compound & space group & method & result \\
\hline
SrIr$_3$ & R$\bar{3}$m & r2SCAN & intraband plasma frequency 2.89 eV; v$_F$,rms 2.42 ×10⁵ m/s; figure of merit ρ$_{0λ}$ 16.2 ×10⁻¹⁶ Ω m²; minimum plasma frequency 2.59 eV; maximum Drude plasma frequency 3.03 eV; product of resistivity and electron mean free path along the most favourable axis 15.3 ×10⁻¹⁶ Ω m² \\
Y$_2$Pd$_3$Ag$_4$ & C2/m & r2SCAN & intraband plasma frequency 4.35 eV; v$_F$,rms 5.77 ×10⁵ m/s; figure of merit ρ$_{0λ}$ 15.9 ×10⁻¹⁶ Ω m²; minimum plasma frequency 4.05 eV; maximum Drude plasma frequency 4.54 eV; product of resistivity and electron mean free path along the most favourable axis 14.9 ×10⁻¹⁶ Ω m² \\
Ba$_2$NiOsO$_6$ & P$\bar{3}$m1 & r2SCAN+U & intraband plasma frequency 0.75 eV; v$_F$,rms 0.75 ×10⁵ m/s; figure of merit ρ$_{0λ}$ 80.3 ×10⁻¹⁶ Ω m²; minimum plasma frequency 0.12 eV; maximum Drude plasma frequency 0.92 eV; product of resistivity and electron mean free path along the most favourable axis 54.4 ×10⁻¹⁶ Ω m² \\
Sc$_6$NbIn$_5$ & Cmmm & r2SCAN & intraband plasma frequency 2.34 eV; v$_F$,rms 2.54 ×10⁵ m/s; figure of merit ρ$_{0λ}$ 24.9 ×10⁻¹⁶ Ω m²; minimum plasma frequency 2.15 eV; maximum Drude plasma frequency 2.61 eV; product of resistivity and electron mean free path along the most favourable axis 20.7 ×10⁻¹⁶ Ω m² \\
Nb$_4$VRu$_5$ & P4/mmm & r2SCAN & intraband plasma frequency 4.87 eV; v$_F$,rms 3.79 ×10⁵ m/s; figure of merit ρ$_{0λ}$ 8.95 ×10⁻¹⁶ Ω m²; minimum plasma frequency 3.38 eV; maximum Drude plasma frequency 5.47 eV; product of resistivity and electron mean free path along the most favourable axis 7.42 ×10⁻¹⁶ Ω m² \\
PdAg$_{12}$Au$_3$ & P4/mmm & r2SCAN & intraband plasma frequency 6.93 eV; v$_F$,rms 11.2 ×10⁵ m/s; figure of merit ρ$_{0λ}$ 12.3 ×10⁻¹⁶ Ω m²; minimum plasma frequency 6.92 eV; maximum Drude plasma frequency 6.95 eV; product of resistivity and electron mean free path along the most favourable axis 12.2 ×10⁻¹⁶ Ω m² \\
MgIr3In2 & P4/mmm & r2SCAN & intraband plasma frequency 5.41 eV; v$_F$,rms 9.33 ×10⁵ m/s; figure of merit ρ$_{0λ}$ 16.4 ×10⁻¹⁶ Ω m²; minimum plasma frequency 4.93 eV; maximum Drude plasma frequency 5.63 eV; product of resistivity and electron mean free path along the most favourable axis 14.9 ×10⁻¹⁶ Ω m² \\
Ti$_2$Au$_6$Zn & C2/m & r2SCAN & intraband plasma frequency 3.18 eV; v$_F$,rms 3.96 ×10⁵ m/s; figure of merit ρ$_{0λ}$ 22.2 ×10⁻¹⁶ Ω m²; minimum plasma frequency 2.75 eV; maximum Drude plasma frequency 3.87 eV; product of resistivity and electron mean free path along the most favourable axis 16.6 ×10⁻¹⁶ Ω m² \\
Gd$_3$ScO & Pm$\bar{3}$m & r2SCAN & intraband plasma frequency 2.43 eV; v$_F$,rms 2.31 ×10⁵ m/s; figure of merit ρ$_{0λ}$ 21.1 ×10⁻¹⁶ Ω m² \\
Pd8GaGe2 & C2/m & r2SCAN & intraband plasma frequency 4.74 eV; v$_F$,rms 5.70 ×10⁵ m/s; figure of merit ρ$_{0λ}$ 13.1 ×10⁻¹⁶ Ω m²; minimum plasma frequency 4.13 eV; maximum Drude plasma frequency 5.26 eV; product of resistivity and electron mean free path along the most favourable axis 11.2 ×10⁻¹⁶ Ω m² \\
Co2Pd4As3 & Amm2 & r2SCAN & intraband plasma frequency 3.23 eV; v$_F$,rms 4.21 ×10⁵ m/s; figure of merit ρ$_{0λ}$ 21.3 ×10⁻¹⁶ Ω m²; minimum plasma frequency 2.32 eV; maximum Drude plasma frequency 3.75 eV; product of resistivity and electron mean free path along the most favourable axis 15.4 ×10⁻¹⁶ Ω m² \\
BiMo2S2 & P21/m & r2SCAN & intraband plasma frequency 2.66 eV; v$_F$,rms 3.68 ×10⁵ m/s; figure of merit ρ$_{0λ}$ 28.3 ×10⁻¹⁶ Ω m²; minimum plasma frequency 1.24 eV; maximum Drude plasma frequency 4.05 eV; product of resistivity and electron mean free path along the most favourable axis 13.3 ×10⁻¹⁶ Ω m² \\
tetragonal BaPdGeSi2 & I4mm & r2SCAN & intraband plasma frequency 4.86 eV; v$_F$,rms 7.55 ×10⁵ m/s; figure of merit ρ$_{0λ}$ 16.8 ×10⁻¹⁶ Ω m²; minimum plasma frequency 3.54 eV; maximum Drude plasma frequency 5.40 eV; product of resistivity and electron mean free path along the most favourable axis 14.2 ×10⁻¹⁶ Ω m² \\
PdCu$_3$ & I4/mmm & r2SCAN & intraband plasma frequency 7.21 eV; v$_F$,rms 8.99 ×10⁵ m/s; figure of merit ρ$_{0λ}$ 8.77 ×10⁻¹⁶ Ω m²; minimum plasma frequency 7.00 eV; maximum Drude plasma frequency 7.61 eV; product of resistivity and electron mean free path along the most favourable axis 7.81 ×10⁻¹⁶ Ω m² \\
ZnSc$_4$N$_3$ & P6$_3$/mmc & r2SCAN & intraband plasma frequency 2.96 eV; v$_F$,rms 3.33 ×10⁵ m/s; figure of merit ρ$_{0λ}$ 22.6 ×10⁻¹⁶ Ω m²; minimum plasma frequency 1.29 eV; maximum Drude plasma frequency 3.51 eV; product of resistivity and electron mean free path along the most favourable axis 16.5 ×10⁻¹⁶ Ω m² \\
Pd$_5$Cu$_5$Ag$_2$ & P$\bar{1}$ & r2SCAN & intraband plasma frequency 5.67 eV; v$_F$,rms 7.43 ×10⁵ m/s; figure of merit ρ$_{0λ}$ 11.7 ×10⁻¹⁶ Ω m²; minimum plasma frequency 5.26 eV; maximum Drude plasma frequency 5.87 eV; product of resistivity and electron mean free path along the most favourable axis 10.9 ×10⁻¹⁶ Ω m² \\